[r2SCAN+rVV10 with HSE06 band edges] Fd-3m LaPt2(100) on P4/nmm SnO(001) (remark: this method failed a lab check: a barrier's change between two metals on one substrate): n-SBH = -0.19 eV, p-SBH = 0.43 eV
[r2SCAN + SOC] potassium monouranate (I4/mmm, no. 139), conduction electrons (remark: The undoped crystal's own electrons and holes change the coefficient by 10 μV/K or more up to 10¹⁸ per cm³ at 900 K, and the second set's often at heavier doping and lower temperature too. Those values hang on the gap, and on giving electrons and holes the same relaxation time. r2SCAN usually makes a gap too narrow. HSE06 gives these bands a gap of 3.20 eV; The electrons are so heavy that they may hop rather than move in bands, which the calculation assumes): thermoelectric power at 900 K and a carrier density of 1e+18 cm⁻³ = -841 μV/K, thermoelectric power at 900 K and a carrier density of 1e+19 cm⁻³ = -655 μV/K, thermoelectric power at 900 K and a carrier density of 1e+20 cm⁻³ = -457 μV/K, thermoelectric power at 900 K and a carrier density of 1e+21 cm⁻³ = -262 μV/K
[DFT-HSE06] RuCo7 (P-6m2) (remark: doubtful: the run may have ended in a false, metastable or unconverged electronic or spin state): magnetic moment per atom = 2.0 Bohr magnetons per atom
[DFT (LDA)] willemite-II trisilicon tetranitride, neutral V_Si center, 28-site supercell: calculated largest eigenvalue gap in the neighborhood of the Fermi level = 3.360 eV, calculated electronic gap between occupied and empty levels = 0.000 eV [lab value: undoped Si3N4 (amorphous): band gap = 5.0 eV (approximate value)]
[r2SCAN+rVV10] ordered W₀.₇₅Mo₀.₂₅SeS (P3m1, no. 156): average phonon frequency of the W atoms = 171 cm⁻¹, average phonon frequency of the Mo atoms = 243 cm⁻¹, average phonon frequency of the Se atoms = 201 cm⁻¹, average phonon frequency of the S atoms = 329 cm⁻¹
[OFR2] Al5Ge (Cmmm): density of states within about 0.4 eV of the Fermi energy = 0.404 states/eV per atom
[DFT-r2SCAN] SrIn3 (Pmmn): mean atomic volume = 29 A^3/atom
[DFT-r2SCAN] Pt₈Ba₂Ge (Amm2, no. 38): interband contribution to ε_2 at 3 eV = 13, interband contribution to ε_2 at 5 eV = 5.9